Computed values

Calculations on Li4OBr2 (I4/mmm) with r2SCAN+D3(BJ)-ATM yield a unit cell volume (14 atoms) of 205.1 Å³. Calculations on AgRb2GaF6 (P-3m1) with PET-MAD-S 1.6 (machine-learned potential) yield a unit cell volume (Z = 1) of 184.8 Å³ and a volume per atom of 18.48 Å³. With r2SCAN+D3(BJ)-ATM+SOC, we obtain for trigonal Zn2Rh3Sb (#164) a unit cell volume of 86.36 Å³ and a number of atoms in the cell of 6. Calculations on tetragonal Pt2Ca2Sr (#127) with r2SCAN meta-GGA yield a unit cell volume (Z = 2) of 258.0 Å³. Calculations on cubic Ga3FeSc (#221) with r2SCAN meta-GGA yield a unit cell volume (15 atoms) of 233.4 Å³. With HSE06 hybrid DFT, we obtain for monoclinic Nb7Ta2 (#12) a unit cell volume of 322.3 Å³ and a number of formula units Z of 2. With r2SCAN+U, we obtain for triclinic HfFeNiO5 (#2) a unit cell volume (Z = 4) of 370.9 Å³. With OFR2, we obtain for Cd4TeS2Se (Cm) a unit cell volume of 446.6 Å³ and a number of atoms in the cell of 16.